r2SCAN+rVV10 run on Zr3Sc4CsN8 (space group P-6m2, hexagonal) finished: unit cell volume (Z = 1) = 206.4 Å³, volume per atom = 12.90 Å³